Calculated properties

wurtzite CdSe (space group P63mc), Y_Cd
functional: HSE06
remark: further charges may be stable
(+1/0) CTL above the VBM: 1.57 eV
(+1/0) CTL below the CBM: 0.02 eV

BeZnGe2As4 (space group I-4), Ge vacancy, site 2b at 0 0 0.5
functional: r²SCAN with HSE06 band edges
remark: further charges may be stable
(0/-3) CTL above the VBM: 1.14 eV
(0/-3) CTL below the CBM: 0.17 eV

Pt2CuS4 (space group P2/m), Cl_S, Wyck. pos. 2m, x/a = 0.25, y/b = 0, z/c = 0.76
functional: DD-RSH-CAM
(+1/0) CTL above the VBM: 0.75 eV
(+1/0) CTL below the CBM: 0.10 eV

PtZnSr3O6 (space group R-3c), V_O
functional: HSE06
remark: further charges may be stable
(+2/+1) CTL above the VBM: 0.33 eV
(+2/+1) CTL below the CBM: 4.06 eV
(+1/0) CTL above the VBM: 1.30 eV
(+1/0) CTL below the CBM: 3.09 eV

SrB2S4 (space group P21/c), S on B's site, site 4e at 0.27 0.73 0.82
functional: HSE06
remark: further charges may be stable
(+3/+2) CTL above the VBM: 0.33 eV
(+3/+2) CTL below the CBM: 3.49 eV
(+2/+1) CTL above the VBM: 0.66 eV
(+2/+1) CTL below the CBM: 3.16 eV
(+1/0) CTL above the VBM: 0.85 eV
(+1/0) CTL below the CBM: 2.98 eV

ordered Mg0.25Hg0.25Zn0.5Se (space group I-42m), V_Se
functional: HSE06
(+2/0) CTL above the VBM: 0.92 eV
(+2/0) CTL below the CBM: 1.06 eV

orthorhombic ZnSiN2, V_Si
functional: HSE06
remark: further charges may be stable
(+1/0) CTL above the VBM: 1.99 eV
(+1/0) CTL below the CBM: 2.84 eV
(0/-3) CTL above the VBM: 2.15 eV
(0/-3) CTL below the CBM: 2.68 eV
(-3/-4) CTL above the VBM: 3.62 eV
(-3/-4) CTL below the CBM: 1.21 eV

In4HgP4S (space group R3m), C_P, 3a (0, 0, 0.25)
functional: r²SCAN+rVV10 with HSE06 band edges
(0/-1) CTL above the VBM: 0.04 eV
(0/-1) CTL below the CBM: 1.13 eV

MgSr2BaSi2O8 (space group P-3m1), V_Sr
functional: HSE06
remark: further charges may be stable
(-1/-2) CTL above the VBM: 0.96 eV
(-1/-2) CTL below the CBM: 5.70 eV

Ca3Ge2P4 (space group P21/c), V_P, Wyckoff position 4e at (0.0, 0.56, 0.75)
functional: HSE06
remark: further charges may be stable
(+1/0) CTL above the VBM: 1.34 eV
(+1/0) CTL below the CBM: 0.04 eV

ZnBa3ON2 (space group P4/mmm), V_N
functional: HSE06
remark: further charges may be stable
(+1/0) CTL above the VBM: 1.29 eV
(+1/0) CTL below the CBM: 0.00 eV

SnBa5Te6 (space group C2/m), H_i
functional: HSE06
(+1/-1) CTL above the VBM: 1.17 eV
(+1/-1) CTL below the CBM: 1.12 eV

bismuthinite (Bi2S3), N_S, 4c (0.21, 0.25, 0.31)
functional: r²SCAN+rVV10 with HSE06 band edges
(+3/+2) CTL above the VBM: 0.75 eV
(+3/+2) CTL below the CBM: 1.24 eV
(+2/+1) CTL above the VBM: 0.78 eV
(+2/+1) CTL below the CBM: 1.21 eV
(+1/-1) CTL above the VBM: 0.84 eV
(+1/-1) CTL below the CBM: 1.15 eV

ZnV2O6 (space group Pbcn), V on Zn's site
functional: DD-RSH-CAM
(+3/+2) CTL above the VBM: 1.33 eV
(+3/+2) CTL below the CBM: 2.86 eV

diamond cubic Si (space group Fd-3m), Ni_i–B_Si center
functional: HSE06
(0/-1) CTL above the VBM: 0.52 eV
(0/-1) CTL below the CBM: 0.62 eV

tungstenite (WS2) (space group P63/mmc), Si_i
functional: HSE06
(+2/+1) CTL above the VBM: 0.90 eV
(+2/+1) CTL below the CBM: 0.69 eV